DFT results

crystal & space group & case & theory & remark & result \\
\hline
Al3BC3 & P63cm & Co on Al's site, site 6c at 0.35 0 0.89 & r2SCAN with HSE06 band edges & - & donor level (0/1+) above Ev 0.44 eV; donor level (0/1+) below Ec 2.14 eV; acceptor level (1−/0) above Ev 0.85 eV; acceptor level (1−/0) below Ec 1.73 eV; double acceptor level (2−/1−) above Ev 2.12 eV; double acceptor level (2−/1−) below Ec 0.46 eV \\
monoclinic divanadium pentoxide & Cc, #9 & vacant vanadium site (Va_{V}), site at 0 0.13 0, multiplicity 4, Wyckoff letter a & HSE06 & - & triple donor level (2+/3+) above Ev 1.07 eV; triple donor level (2+/3+) below Ec 1.91 eV; double acceptor level (2−/1−) above Ev 2.52 eV; double acceptor level (2−/1−) below Ec 0.45 eV; transition level (5−/2−) above Ev 2.57 eV; transition level (5−/2−) below Ec 0.41 eV \\
orthorhombic BaP₄Te₂ & Pnma, #62 & sulfur substituting for phosphorus (SP), Wyckoff site 4c, atomic coordinates 0.1, 0.25, 0.67 & r2SCAN+rVV10 with HSE06 band edges & further charges may be stable & transition level (1−/1+) above Ev 0.95 eV; transition level (1−/1+) below Ec 0.75 eV \\
bixbyite diindium trioxide & - & fluorine-carbon pair (FO–CO) & HSE06 & the host may rearrange around C_O–F_O(+5); C_O–F_O(+5) may not be converged & transition level (3+/5+) above Ev 1.80 eV; transition level (3+/5+) below Ec 0.80 eV \\